Task: estimate the DFT (PBE) result for LaBi3O2S4 in Pmma.
Answer: unit cell volume 460.2 Å³ and number of formula units Z 2

Q: What does r2SCAN meta-GGA give for Cu3Au-type HfRh3?
A: The unit cell volume (4 atoms) is 59.88 Å³.